Computed values

- Pt2 Sr1 Ti2 in I4/mmm: PBEsol+DMFT electronic specific-heat coefficient γ 8.645 mJ/(mol K²)
- Bi2 Ca1 O6 Ti1 in R3: DFT (r2SCAN) C_V at 50 K 45 J/(mol K), C_V at 100 K 96 J/(mol K), C_V at 200 K 170 J/(mol K), C_V at 298 K 204 J/(mol K), C_V at 600 K 236 J/(mol K), C_V at 1000 K 244 J/(mol K)
- indium silicon oxide glass (Si/(In+Si) = 0.29): r2SCAN+rVV10 (remark: a learned potential made the glass) S_vib(300 K) 2.42 k_B per atom, phonon zero-point energy 74.2 meV per atom
- chalcopyrite CdSnP2 in I-42d: DFT (r2SCAN) lowest zone-center optical phonon frequency (negative if imaginary) 59.84 cm^-1, directionally averaged linear coefficient of thermal expansion (CTE) at 300 K 4.998 ppm/°C, Grüneisen γ(300 K) 0.663, isobaric heat capacity C_p at T = 300 K 90.88 J/(mol K), entropy at 298.15 K 131.16 J/(mol K); vs experiment: standard entropy = 150.7 J/(mol K)
- Al1 Fe1 Mn1 Nb1 in F-43m: PBEsol+DMFT electronic specific-heat coefficient γ 25.848 mJ/(mol K²)
- Ag1 Au2 Ba1 In1 in I-4m2: DFT (r2SCAN) distance to the convex hull 28 meV per atom, cohesive energy 3.38 eV/atom, total DOS at the Fermi energy 0.35 per eV per atom, γ_band 4.10 mJ/(mol K²), crystallographic density D_x 9.94 g/cc, formation enthalpy with spin-orbit coupling -0.547 eV/atom
- Cr1 In1 Ti2 in P4/mmm: DFT (r2SCAN) distance to the convex hull 35 meV per atom, cohesive energy 3.95 eV/atom, total DOS at the Fermi energy 0.34 per eV per atom, γ_band 3.24 mJ/(mol K²), crystallographic density D_x 6.61 g/cc
- Gd2 Mg1 O6 Rh1 in P2₁/c: DFT (r2SCAN) distance to the convex hull 2 meV per atom, cohesive energy 5.99 eV/atom, total DOS at the Fermi energy 0.12 per eV per atom, γ_band 2.9 mJ/(mol K²), crystallographic density D_x 7.70 g/cc
- HfPd9Si2 in P4/mmm: PBEsol+DMFT electronic specific-heat coefficient γ 6.12 mJ/(mol K²)
- C2 N2 Ti5 V3 in Cm: PBEsol+DMFT electronic specific-heat coefficient γ 20.45 mJ/(mol K²)
- Ca1 Cr1 F7 Sr1 in Pnma: r2SCAN+U 50 K vibrational entropy 20 J/(mol K), 100 K vibrational entropy 69 J/(mol K), 200 K vibrational entropy 169 J/(mol K), 298 K vibrational entropy 247 J/(mol K), 600 K vibrational entropy 406 J/(mol K), 1000 K vibrational entropy 530 J/(mol K)
- Ir1 Zr5 in C2/m: DFT (r2SCAN) distance to the convex hull 75 meV per atom, cohesive energy 6.24 eV/atom, total DOS at the Fermi energy 1.13 per eV per atom, γ_band 16.02 mJ/(mol K²), crystallographic density D_x 8.45 g/cc, formation enthalpy with spin-orbit coupling -0.305 eV/atom
- Bi1 C1 La1 Ni2 in Cmcm: PBEsol+DMFT electronic specific-heat coefficient γ 8.665 mJ/(mol K²)
- Au1 Ni2 Zn1 in C2/m: PBEsol+DMFT electronic specific-heat coefficient γ 22.432 mJ/(mol K²)
- La4 Sb1 Se1 Te2 in P2/m: r2SCAN+rVV10 C_V at 50 K 99.2 J/(mol K), C_V at 100 K 162.4 J/(mol K), C_V at 200 K 188.8 J/(mol K), C_V at 298 K 194.4 J/(mol K), C_V at 600 K 198.4 J/(mol K), C_V at 1000 K 199.2 J/(mol K)
- Au1 Ce2 P3 in Pnma: DFT (r2SCAN) distance to the convex hull 0.0 meV per atom, cohesive energy 4.82 eV/atom, total DOS at the Fermi energy 0.35 per eV per atom, γ_band 4.92 mJ/(mol K²), crystallographic density D_x 7.21 g/cc, formation enthalpy with spin-orbit coupling -1.238 eV/atom